{"compound": "CaThH4", "space_group": "P4/mmm", "method": "r2SCAN", "cell volume per atom [A^3/atom]": 13}